Formula; Symmetry; Functional; Remark; Result
NaGaSe₂ (sodium gallium selenide); I4̄2d, No. 122; r²SCAN; -; magnetic moment per formula unit 0.00 μB
Fe3Rh2; P4/mmm; r²SCAN; -; net magnetic moment 11.46 μB/formula unit
Mo₅N₄ (molybdenum nitride); P6₃/mmc, No. 194; r²SCAN; -; magnetic moment 0.00 μB/formula unit
NpSb; Fm-3m; MS-PBEl; -; total spin moment per formula unit 3.92 μB
intermetallic RbAu; Pm3̄m, No. 221; r2SCAN+rVV10; -; magnetic moment 0.00 μB per formula unit
intermetallic MoNi₃; R3̄m, No. 166; HSE06; another spin order may be lower; net moment per formula unit 2.11 μB
MoGaOBr₄; C2, No. 5; LDA; another spin order may be lower; net magnetic moment 0.96 μB/formula unit
BaSc4Ru4; Pmmn; r²SCAN; -; net moment per formula unit 0.00 μB
intermetallic WFeCo₄Al₂; R3̄m, No. 166; LAK; another spin order may be lower; total magnetic moment 8.0 μB per formula unit
CaMoB₄ (calcium molybdenum boride); Cmmm, No. 65; r²SCAN; the magnetic order is undecided; net magnetic moment 0.00 μB per formula unit
TiGeNbTe₄; P1̄, No. 2; r2SCAN+rVV10; -; net magnetic moment 0.00 μB/formula unit
ScRhTe; F-43m; HSE06; -; total spin moment per formula unit 0.00 μB
intermetallic V₄Ru₃Co; P4/mmm, No. 123; r²SCAN; another spin order may be lower; magnetic moment 4.22 μB/formula unit
intermetallic GdNiZn; P6̄2m, No. 189; r²SCAN; -; magnetic moment 0.00 μB/formula unit
intermetallic Zr₂Fe₃Ir; P6₃/mmc, No. 194; r²SCAN; -; total magnetic moment per formula unit 0.00 Bohr magnetons
intermetallic Pb₃Sn₂; Cmcm, No. 63; r²SCAN; -; magnetic moment 0.00 μB/formula unit
La₆Ge₃N₂; I4/mmm, No. 139; r²SCAN; -; magnetic moment 0.00 μB/formula unit
Ca₂Co₂AgAuGe₄; C222, No. 21; HSE06; not the ground state; magnetic moment per formula unit 4.00 μB
BiCdO₃ (bismuth cadmium oxide); R3, No. 146; r2SCAN+D4; -; total magnetic moment 0.00 μB per formula unit
Cs₂BiCl₆ (cesium bismuth chloride); Fm3̄m, No. 225; r2SCAN+rVV10; -; total magnetic moment 0.00 μB/formula unit
intermetallic TiIrCoCu; F4̄3m, No. 216; PBEsol; -; total spin moment per formula unit 0.46 μB
LuHfN₂ (lutetium hafnium nitride); P4/mmm, No. 123; r²SCAN; -; magnetic moment 0.00 μB per formula unit
MgZn₂CoF₈ (magnesium zinc cobalt fluoride); P1̄, No. 2; r²SCAN; another spin order may be lower; magnetic moment 3.0 μB/formula unit
Y2ThNi; Pnma; r²SCAN; -; magnetic moment 0.8 μB per formula unit
Ge7Si9; P1; r2SCAN+rVV10; -; net moment 0.00 μB/formula unit
V₄GeTe₈; F4̄3m, No. 216; LDA; -; net moment 4.20 μB/formula unit
Ba₄SiP₄; P4̄3n, No. 218; LAK; -; total spin moment 0.00 μB/formula unit
K₅AlS₄ (potassium aluminum sulfide); I222, No. 23; r²SCAN; -; magnetic moment 0.00 μB/formula unit
alpha-NaFeO2; R-3m; rSCAN; not the ground state; magnetic moment 5.0 μB/formula unit
Sn2MoS2Se4; P-3m1; r²SCAN; another spin order may be lower; net magnetic moment 1.98 μB per formula unit
YI₃ (yttrium iodide); R3̄, No. 148; HSE06+D3; -; total magnetic moment 0.00 μB per formula unit
LaCuAl3; P21/m; r²SCAN; -; magnetic moment 0.00 μB/formula unit